Computed values

## scandium sulphate (Sc₂(SO₄)₃) [R3̄c], neutral missing Sc atom (VSc), scandium-rich environment
r²SCAN results
defect formation enthalpy ΔH_f: 16.13 eV

## PdSnS [P2₁3], neutral S-on-Pd antisite (SPd), 24-atom supercell, referenced to the pure elements
r²SCAN results
defect formation enthalpy ΔH_f: 1.06 eV

## In₄GaPSb₄ [Cm], neutral In-on-Sb antisite (InSb) (site 1 of 4), 30-atom supercell, referenced to the pure elements
MACE-MPA-0 (machine-learned potential) results
defect formation enthalpy ΔH_f: 0.91 eV

## CaSn₂Sb [P4/mmm], neutral O interstitial (Oᵢ), 32-atom supercell, referenced to the pure elements
HSE results
remark: doubtful: it includes the strain energy of another functional's geometry
defect formation enthalpy ΔH_f: -1.90 eV

## In3AlAs2Sb2 [P1], neutral Sb vacancy (next to 1 Al and 3 In), 32-atom cell, from the pure elements
BLYP results
remark: doubtful: it includes the strain energy of another functional's geometry
defect formation enthalpy ΔH_f: 1.43 eV

## LiLa2AuO2Se2 [P-4m2], neutral Se-on-Au antisite, 32-atom cell, from the pure elements
GGA-PBEsol results
defect formation enthalpy ΔH_f: 1.51 eV

## Li2MnZrSe4 [P2/m], neutral Mn vacancy, 32-atom cell, from the pure elements
GGA-PBEsol results
remark: not the ground state
defect formation enthalpy ΔH_f: 0.61 eV

## HfPTe [C2/m], neutral missing Hf atom (VHf), 30-atom supercell, referenced to the pure elements
SevenNet-l3i5 (machine-learned potential) results
remark: doubtful: it relaxed to a cell whose proportions differ from the given one's by over 8%
defect formation enthalpy ΔH_f: 3.99 eV

## Mn₆Ga₂₉ [P1̄], neutral missing Mn atom (VMn), 2i site at (0.0, 0.34, 0.34), Mn-rich conditions
r²SCAN results
defect formation enthalpy ΔH_f: 1.22 eV

## LaTa₂Ir₂ [I4/mmm], neutral La-on-Ta antisite (LaTa), 25-atom supercell, referenced to the pure elements
TM results
remark: doubtful: it includes the strain energy of another functional's geometry
defect formation enthalpy ΔH_f: 1.00 eV

## Rb2PdF3Cl [Amm2], neutral Rb vacancy, 28-atom cell, from the pure elements
SevenNet-l3i5 (machine-learned potential) results
defect formation enthalpy ΔH_f: 3.52 eV

## Ti4CuAu3 [P4mm], neutral Cu vacancy, Cu-rich
GGA-PBEsol results
defect formation enthalpy ΔH_f: 1.34 eV

## URuB₄ [Cmmm], neutral missing B atom (VB), 4j site at (0, 0.41, 0.5), B-rich conditions
r²SCAN results
defect formation enthalpy ΔH_f: 1.69 eV

## YNi₂In [P6₃/mmc], neutral Ni-on-In antisite (NiIn), 32-atom supercell, referenced to the pure elements
r²SCAN results
defect formation enthalpy ΔH_f: 1.06 eV

## LaRhGa₃ [I4mm], neutral La-on-Ga antisite (LaGa) (5-fold site), 25-atom supercell, referenced to the pure elements
HSE results
remark: doubtful: it includes the strain energy of another functional's geometry
defect formation enthalpy ΔH_f: 1.27 eV

## SrCo₄O₈ [R3̄m], neutral Co self-interstitial (Coᵢ), 26-atom supercell, referenced to the pure elements
r2SCAN+rVV10 results
remark: doubtful: it includes the strain energy of another functional's geometry
defect formation enthalpy ΔH_f: -0.53 eV

## Mg₃Zn₈Ga [Cm], neutral missing Zn atom (VZn) (site 2 of 6), 36-atom supercell, referenced to the pure elements
GGA-PBEsol results
defect formation enthalpy ΔH_f: 0.46 eV

## CaRuPtSi₂ [I4̄m2], neutral Ca self-interstitial (Caᵢ), 25-atom supercell, referenced to the pure elements
MACE-MPA-0 (machine-learned potential) results
defect formation enthalpy ΔH_f: 4.52 eV

## Hf2Cu3Ga [Fmmm], neutral Hf vacancy (next to 10 Cu, 2 Ga and 2 Hf), 36-atom cell, from the pure elements
PET-OMat-S (machine-learned potential) results
defect formation enthalpy ΔH_f: 2.46 eV

## CoCu6Al [P4/mmm], neutral Al vacancy, 32-atom cell, from the pure elements
HSE results
remark: doubtful: it includes the strain energy of another functional's geometry
defect formation enthalpy ΔH_f: 1.43 eV

## barium cobalt arsenate (BaCo₂(AsO₄)₂) [R3̄], neutral missing Ba atom (VBa), barium-rich environment
r2SCAN+U results
defect formation enthalpy ΔH_f: 9.93 eV

## Y₃SeS₂ [P3̄m1], neutral missing Se atom (VSe), 24-atom supercell, referenced to the pure elements
OFR2 results
defect formation enthalpy ΔH_f: 3.88 eV

## HfTaB₄ [P6/mmm], neutral missing Ta atom (VTa), 54-atom supercell, referenced to the pure elements
PET-OMat-S (machine-learned potential) results
defect formation enthalpy ΔH_f: 2.29 eV

## Ni₃Ga₇ [Im3̄m], neutral Ni self-interstitial (Niᵢ), gallium-rich, 40 atoms/cell
SOGGA results
remark: doubtful: it includes the strain energy of another functional's geometry
defect formation enthalpy ΔH_f: 1.39 eV